Simulation summary

Within r2SCAN meta-GGA, Al3In2As3P2 (Imm2) is found to have a density of 4.140 g/cm3, an average nearest-neighbour interatomic distance of 2.471 Å, a unit-cell edge length a of 4.073 Å, a b-axis length of 4.073 Å, a c-axis lattice parameter of 28.89 Å and an average P-site bond length (4 nearest neighbors) of 2.478 Å.

AlPd2Zr2 (P4/mbm) was studied in r2SCAN meta-GGA, where its absolute value of the nuclear quadrupole coupling constant of palladium equals 201 MHz, its Pd NQR frequency ν_NQR (highest line) equals 60.4 MHz, its principal component of the electric field gradient at the aluminum site equals 1.81 ×10²¹ V/m², its η_Q(Al) equals 0.00, its absolute value of the nuclear quadrupole coupling constant of aluminum equals 6.43 MHz and its Al NQR frequency ν_NQR (highest line) equals 1.93 MHz.

ScCoCuSn (F-43m) was studied in DFT (PBEsol), where its DOS within ~0.4 eV of E_F equals 0.714 states/eV per atom.

glassy silicon aluminum strontium yttrium oxide (Al/(Si+Al+Sr+Y) = 0.31, Sr/(Si+Al+Sr+Y) = 0.19, Y/(Si+Al+Sr+Y) = 0.09) was studied in r2SCAN meta-GGA (remark: a learned potential made the glass), where its E_form equals -3.168 eV atom⁻¹.